First-principles data

Task: estimate the r²SCAN result for TaAl28 [I-43m].
Answer: C11 150 GPa, C12 62.4 GPa and C44 10.6 GPa

Q: What does r²SCAN give for YPt2In [P63/mmc]?
A: The C11 is 195 GPa, the C12 is 133 GPa, the C13 is 96.8 GPa, the C33 is 180 GPa and the C44 is 46.7 GPa.

Task: estimate the r²SCAN+rVV10 result for Te5 Ti3 [P-1].
Answer: C44 29.3 GPa, C55 35.1 GPa, C66 38.2 GPa, C14 -3.8 GPa, C15 -3.6 GPa and C16 5.8 GPa

Q: What does r²SCAN+rVV10 give for C12H12CdO6 [C2/c]?
A: The C44 is 16.2 GPa, the C55 is 6.6 GPa, the C66 is 5.1 GPa, the C15 is -0.2 GPa, the C25 is 0.4 GPa and the C35 is 0.4 GPa.